{"formula": "VSn2SSe5", "sg": "P3m1", "case": "on the lattice of TaSn2SSe5", "xc": "PBEsol+DMFT", "γ [mJ/(mol K²)]": 44.865}
{"formula": "FeTa₂V", "sg": "P4/mmm", "xc": "PBEsol+DMFT", "γ [mJ/(mol K²)]": 8.096}
{"formula": "Ag₂Co₃Ni₃", "sg": "P3m1", "xc": "PBEsol+DMFT", "γ [mJ/(mol K²)]": 110.64}
{"formula": "HfMo₆P₄", "sg": "P6̄m2", "xc": "PBEsol+DMFT", "γ [mJ/(mol K²)]": 18.36}
{"formula": "COTi₈", "sg": "Fm3̄m", "xc": "PBEsol+DMFT", "γ [mJ/(mol K²)]": 32.25}
{"formula": "AlLa₂Ni₈Si", "sg": "Immm", "xc": "PBEsol+DMFT", "γ [mJ/(mol K²)]": 22.99}
{"formula": "Co₇Cu₂Ni", "sg": "P3m1", "case": "at a pressure of 20 GPa", "xc": "PBEsol+DMFT", "γ [mJ/(mol K²)]": 94.60}
{"formula": "ordered FeS₀.₅Te₀.₂₅Se₀.₂₅", "sg": "P4mm", "xc": "PBEsol+DMFT", "γ [mJ/(mol K²)]": 4.056}
{"formula": "Co₂Rh₇", "sg": "P3̄1m", "case": "(101̄0) face, 7.9 Å thick film", "xc": "PBEsol+DMFT", "remark": "not the ground state", "γ [mJ/(mol K²)]": 92.79}
{"formula": "Ni2ZnSb", "sg": "Fm-3m", "xc": "PBEsol+DMFT", "γ [mJ/(mol K²)]": 3.528}
{"formula": "β-niobium subnitride (Nb2N)", "xc": "PBEsol+DMFT", "γ [mJ/(mol K²)]": 3.027}
{"formula": "C₃Hf₂Ti₂", "sg": "C2/m", "xc": "PBEsol+DMFT", "γ [mJ/(mol K²)]": 6.615}